Simulation summary

CeCmO₄ (I4₁/amd) by r²SCAN -> shear modulus of elasticity 68 GPa, modulus of elasticity in tension 182 GPa